DFT results

| Crystal | Space group | Functional | Remark | Slope of ln(magnetic moment) vs. ln(volume) | Bulk modulus −V(∂P/∂V) [GPa] |
|---|---|---|---|---|---|
| Ba2RhO4 | I4/mmm | r²SCAN | - | 0.06 | 118 |
| Ir4Ru4Co | I4/mmm, tetragonal | r²SCAN | - | 2.88 | 326 |
| PtPd3Fe2 | Cmmm, orthorhombic | r²SCAN | - | 0.35 | 192 |
| Zn5Pd4Ru | Pmmm, orthorhombic | r²SCAN | - | 1.90 | 166 |
| IrSr | R-3m, rhombohedral | r2SCAN+rVV10 | - | 0.30 | 27.2 |
| ZnIrCoTi | F-43m, cubic | r²SCAN | - | 3.93 | 191 |
| V3Ru3Ir2 | Pmmm | r²SCAN | - | 4.49 | 291 |
| Zn4AgTi3 | Pmmm, orthorhombic | r²SCAN | - | 3.50 | 111 |
| AlPtIrMn | I-4m2, tetragonal | r²SCAN | - | 0.47 | 215 |
| MnFeCo2 | P4/mmm | r²SCAN | - | 0.58 | 187 |
| MoCr3Se8 | Pm, monoclinic | r2SCAN+rVV10 | - | 0.65 | 32.8 |
| Cu3Ti2Zr3 | Immm, orthorhombic | r²SCAN | - | 2.55 | 118 |
| Mn2AgS4 | P2/m, monoclinic | r²SCAN | - | 0.16 | 44.0 |
| Pt9Fe2Nb | P4/mmm, tetragonal | r²SCAN | - | 0.27 | 253 |
| Pt3MnSr2Si4 | P-4m2, tetragonal | r²SCAN | - | 0.54 | 111 |
| CaScB2O6 | R-3, rhombohedral | r²SCAN | - | 0.13 | 105 |
| Rh5NiMg2B2 | P4/mbm, tetragonal | r²SCAN | - | 0.90 | 199 |
| Cr4AlS8 | F-43m, cubic | r²SCAN | - | 0.48 | 72.2 |
| Zr3TiN | Pm-3m | r²SCAN | - | 2.34 | 140 |
| Ti3Er2Si4 | P41212, tetragonal | r²SCAN | 4f moments left out | 5.04 | 121 |
| MoW2V5 | I4/mmm, tetragonal | r²SCAN | - | 24.6 | 215 |
| Ir3AlBa2O12 | R-3m, rhombohedral | r²SCAN | - | 0.48 | 111 |
| VTi3GaSe8 | R3m, rhombohedral | r²SCAN | - | 0.57 | 57.2 |
| Ni3Pt4 | R3 | r²SCAN | - | 0.53 | 217 |
| RhNi4Sc | F-43m, cubic | r²SCAN | - | 1.47 | 187 |
| FeAg2F6 | P42/mnm, tetragonal | r2SCAN+U | - | 0.01 | 83.1 |
| manganese monoboride (MnB) | I41/amd, tetragonal | r²SCAN | - | 1.17 | 245 |
| Cr4Cu3AgO12 | Im-3, cubic | r2SCAN+U | - | 0.82 | 225 |
| RhNiFeMo | I-4m2, tetragonal | r²SCAN | - | 1.05 | 235 |
| Cr2PSe6 | P-31m | r2SCAN+rVV10 | - | 0.39 | 36.4 |
| CoCr3As4 | P2/m, monoclinic | r²SCAN | - | 1.03 | 110 |
| Ta4Fe2N | Fd-3m | r²SCAN | - | 1.35 | 241 |